According to r²SCAN, monoclinic Hf8MnCo2 (space group C2/m) has a states at Fermi level with spin-orbit coupling of 0.73 per eV per atom and a cohesive energy with spin-orbit coupling of 5.58 eV/atom.
According to HSE, trigonal CsGaNpBr6 (space group P312) has a computed least direct gap of 1.97 eV.
According to HSE, Cu vacancy in wurtzite-stannite Cu2ZnGeS4 (space group Pmn21) has a transition level above valence band (0/-1) of 0.09 eV and a transition level below conduction band (0/-1) of 1.68 eV.
According to r²SCAN, triclinic CuGeF6 (space group P-1) has a lowest optical phonon at the zone centre (negative if imaginary) of 119.5 cm⁻¹.
At the r2SCAN with HSE06 band edges level, amorphous Al2O3 with a crystalline Zr3TaC4 metal gate, interfacial oxygen 7 nm⁻² (remark: a learned potential made the glass; doubtful) shows a hole barrier of 4.279 eV.
At the LDA level, orthorhombic CdSnS2 (space group Amm2) (constrained to the PbSnS2 lattice) shows a lowest optical phonon at the zone centre (negative if imaginary) of -84.82 cm⁻¹.
According to r2SCAN with HSE06 band edges, a vacant Ge site in tetragonal ScGeSbO6 (space group P42nm) (at the allowed chemical potentials that minimize its formation energy) has a formation energy with Fermi level at valence band top (charge +2) of 7.71 eV, a formation energy with Fermi level at valence band top (charge 0) of 8.24 eV, a formation energy with Fermi level at valence band top (charge -3) of 13.03 eV and a formation energy with Fermi level at valence band top (charge -4) of 15.01 eV.
At the r²SCAN level, orthorhombic Hf2Ni8AgHg (space group Pmn21) (2:2 superlattice) shows a formation energy of -0.31 eV/atom.